Simulation summary

Crystal & Symmetry & Functional & Result \\
\hline
HfZrTa2Ge2 & I4mm & PBEsol & cell volume V 217.0 Å³; number of atoms in the cell 12; volume per atom 18.08 Å³ \\
CrK2RbO4 & I-42m, No. 121 & r2SCAN+U & cell volume V (16 atoms) 301.1 Å³ \\
SrCdCr2O8 & I-4m2 & PET-OMAD-S (machine-learned potential) & cell volume V (24 atoms) 336.6 Å³ \\
CuRh3 & R-3m, No. 166 & r2SCAN & cell volume V (hexagonal axes) 159.4 Å³; number of atoms in the cell 12 \\
PtZrSr2O6 & I4/m, No. 87 & WC & cell volume V (20 atoms) 259.4 Å³ \\
Hf2N & P-3m1, No. 164 & r2SCAN & cell volume V (Z = 1) 46.50 Å³ \\
Sc3RuPt2 & P4/mmm & vdW-DF2 & cell volume V (Z = 1) 111.7 Å³ \\
Al7As6Sb & R3m, No. 160 & PET-OMAD-S (machine-learned potential) & cell volume V (hexagonal axes) 995.7 Å³; number of atoms in the cell 42; volume per atom 23.71 Å³ \\
TaON & Pca21 & r2SCAN & cell volume V (Z = 4) 139.1 Å³ \\
Cs2SiP2 & Ibam, No. 72 & MACE-MPA-0 (machine-learned potential) & cell volume V (Z = 4) 658.1 Å³ \\
CrC4 & P4/mnc, No. 128 & PET-OMat-S (machine-learned potential) & cell volume V (10 atoms) 92.43 Å³; volume per atom 9.243 Å³ \\
Co8Ir & I4/mmm, No. 139 & PBEsol & cell volume V (18 atoms) 196.0 Å³ \\
La3BiAs2 & Immm & PET-OMAD-S (machine-learned potential) & cell volume V 374.1 Å³; number of atoms in the cell 12; volume per atom 31.18 Å³ \\
CuNaC2 & P4/mmm, No. 123 & r2SCAN & cell volume V 68.19 Å³; number of atoms in the cell 4; volume per atom 17.05 Å³ \\
YBe2B5O11 & Pna21, No. 33 & r2SCAN & cell volume V 738.7 Å³; number of atoms in the cell 76 \\
ZnSe & Fm-3m, No. 225 & PET-OMAD-S (machine-learned potential) & cell volume V (Z = 4) 146.5 Å³ \\